First-principles data

DFT-r2SCAN predicts that F8PaRb3 [I4/mmm, #139] has a mean Bader charge (Rb) of 0.92 e, a mean Bader charge (Pa) of 3.29 e and a mean Bader charge (F) of -0.76 e.